Simulation summary

thortveitite-type In2Ge2O7 in C2/m, holes; HSE06 + SOC; Seebeck coefficient at 600 K (doping 1e+18 per cm³): 803 μV/K; Seebeck coefficient at 600 K (doping 1e+19 per cm³): 604 μV/K; Seebeck coefficient at 600 K (doping 1e+20 per cm³): 407 μV/K; Seebeck coefficient at 600 K (doping 1e+21 per cm³): 216 μV/K
Ca2 O8 Pt3 in R-3m, native oxygen interstitial (O_i), equilibrated with the crystal's decomposition phases; r2SCAN with HSE06 band edges (remark: further charges may be stable); formation energy with Fermi level at valence band top (charge 0): 1.71 eV
Ba1 O6 Pd1 Te1 in P312, palladium-on-barium antisite (Pd_Ba); r2SCAN with HSE06 band edges (remark: further charges may be stable); zero phonon line (hole capture at charge -1): 2.38 eV; relaxation energy (hole capture at charge -1): 0.97 eV; emission peak if radiative (hole capture at charge -1): 1.41 eV; emission width at 300 K (hole capture at charge -1): 0.54 eV
Ca1 O20 P7 Y1 in C2/c; r²SCAN; elastic constant (C44): 41.0 GPa; elastic constant (C55): 25.1 GPa; elastic constant (C66): 35.8 GPa; elastic constant (C15): -13.8 GPa; elastic constant (C25): 1.0 GPa; elastic constant (C35): 5.4 GPa
K3 O9 Pu2 Sc1 in P-3m1; r²SCAN; electron density of states mass: 11 m_e; effective density of conduction states at 300 K: 9e+20 per cm³; distance to the next conduction band of its spin: 0.01 eV; hole mass: 5.2 m_e; hole density of states mass: 5.2 m_e; effective density of valence states at 300 K: 3e+20 per cm³
In1 Pd14 Te1 in P4/mmm, (0 0 1)-oriented surface; r²SCAN; surface energy: 1.46 J/m2
Mn1 Pt3 in P63/mmc; r²SCAN; plasma frequency: 5.58 eV; rms Fermi velocity: 4.72 ×10⁵ m/s; resistivity times mean free path: 8.32 ×10⁻¹⁶ Ω m²; lowest plasma frequency: 5.32 eV; highest plasma frequency: 6.07 eV; resistivity times mean free path along best axis: 6.84 ×10⁻¹⁶ Ω m²
Hf3Co8Pd in R3m; r²SCAN; net moment: 0.87 μB/atom
MgZn5O6 in P-3m1, +1% uniaxial strain along [0001]; PBEsol (remark: doubtful); mean electronic relative permittivity: 4.996; long-wavelength refractive index (mean over directions): 2.235
Cs3 Na1 O8 W2 in P-3m1; HSE06; energy of formation: -2.18 eV/atom
InGaZnO4 in P2/m, Hf on In's site next to a vacancy of O, an ordered alloy; r²SCAN; binding energy (positive if they attract) (Hf_In(+1) + v_O(+2) → Hf_In–v_O(+3)): -0.46 eV; binding energy (positive if they attract) (Hf_In(+1) + v_O(0) → Hf_In–v_O(+1)): -0.39 eV
AgCuSb2Te2S2 in Cmc21; vdW-DF3-opt2; volume: 25.2 Å³/atom